First-principles data

formula, symmetry, theory, result
Al6MoNb, No. 65, r²SCAN, unit cell volume (48 atoms) 735.6 Å³
Al2NAs, No. 160, PET-MAD-S 1.6 (machine-learned potential), "conventional cell volume (hexagonal axes, 12 atoms) 190.3 Å³; volume per atom 15.86 Å³"
TaAlCe2N5, No. 36, r²SCAN, unit cell volume (36 atoms) 446.8 Å³
TaBiO4, No. 52, MS2, unit-cell volume 330.0 Å³; number of atoms in the cell 24; volume per atom 13.75 Å³
ZnSiSb2, I-42d, PBEsol, volume of the conventional unit cell 434.6 Å³; number of formula units Z 4
RhNbGe, No. 216, PBEsol, unit-cell volume (Z = 4) 205.8 Å³
Mo4In3N8, No. 194, r²SCAN, unit-cell volume (30 atoms) 352.2 Å³
Ag15Hg2Al15O32, Cm, r²SCAN, unit cell volume 1446 Å³; number of formula units Z 2